First-principles data

When Ta3AlC [Pm-3m] is calculated with rev-vdW-DF2, the frequency of the lowest Γ-point optical mode (negative values denote imaginary frequencies) is 128.6 cm^-1.
We ran PET-MAD-S 1.6 (machine-learned potential) on CrB-type nickel monoboride and found that its frequency of the lowest Γ-point optical mode (negative values denote imaginary frequencies) is 188.1 cm^-1.
When half-Heusler LiAlSi is calculated with MACE-MPA-0 (machine-learned potential), the frequency of the lowest Γ-point optical mode (negative values denote imaginary frequencies) is 308.6 cm^-1.
We ran PBEsol on ScGaAlN3 [P3m1, #156] and found that its frequency of the lowest Γ-point optical mode (negative values denote imaginary frequencies) is 134.7 cm^-1, its ε_∞ (isotropic average) is 8.013, its orientation-averaged phonon thermal conductivity at 300 K is 10.05 W/(m·K), its basal-plane (⊥ c) lattice thermal conductivity at T = 300 K is 11.09 W/(m·K), its lattice thermal conductivity parallel to c (300 K) is 7.966 W/(m·K) and its average κ_L at 300 K (isotopically pure) is 10.08 W/(m·K).